With r²SCAN+U, we obtain for orthorhombic SrV$_{2}$O$_{10}$P$_{2}$ in Fdd2 a vibrational entropy S$_{vib}$ at T = 50 K of 10 J/(mol K), a vibrational entropy S$_{vib}$ at T = 100 K of 51 J/(mol K), a vibrational entropy S$_{vib}$ at T = 200 K of 150 J/(mol K), a vibrational entropy S$_{vib}$ at T = 298 K of 238 J/(mol K), a vibrational entropy S$_{vib}$ at T = 600 K of 442 J/(mol K) and a vibrational entropy S$_{vib}$ at T = 1000 K of 616 J/(mol K). With PBEsol+DMFT, we obtain for monoclinic Au$_{5}$Pd in P2/m a coefficient of the T-linear term in the electronic heat capacity of 4.374 mJ/(mol K²). Calculations on Co4Ag3 in I4/mmm with PBEsol+DMFT yield a coefficient of the T-linear term in the electronic heat capacity of 201.53 mJ/(mol K²). With PBEsol+DMFT, we obtain for a freestanding sheet of monoclinic SbVS$_{4}$ in C2/m (1 layer) a coefficient of the T-linear term in the electronic heat capacity of 31.476 mJ/(mol K²). Calculations on Ta2WBe2 in P4/mbm with r²SCAN yield an energy above the hull (EAH) of 0.0 meV per atom, a cohesion energy of 6.57 eV per atom, a N(E$_{F}$) of 0.40 per eV per atom, a band value of the electronic specific heat coefficient of 4.70 mJ/(mol K²), a ρ$_{calc}$ of 13.91 g/cc and a ΔH$_{f}$ (incl. SOC) of -0.271 eV per atom. Calculations on orthorhombic SnZnIrCa in Amm2 with r²SCAN yield an energy above the hull (EAH) of 49 meV per atom, a cohesion energy of 3.99 eV per atom, a N(E$_{F}$) of 0.47 per eV per atom, a band value of the electronic specific heat coefficient of 4.40 mJ/(mol K²), a ρ$_{calc}$ of 8.34 g/cc and a ΔH$_{f}$ (incl. SOC) of -0.489 eV per atom. With r²SCAN, we obtain for amorphous Zr$_{51}$La$_{20}$Ta$_{19}$Cu$_{10}$ alloy (at.%) (remark: a learned potential made the glass; the alloy has partly unmixed) a vibrational entropy at 300 K of 5.28 k_B per atom and a ZPE of 20.8 meV per atom. With r²SCAN, we obtain for SrPdIn in Pbcm an energy above the hull (EAH) of 41 meV per atom, a cohesion energy of 3.44 eV per atom, a N(E$_{F}$) of 0.44 per eV per atom, a band value of the electronic specific heat coefficient of 3.09 mJ/(mol K²) and a ρ$_{calc}$ of 6.67 g/cc.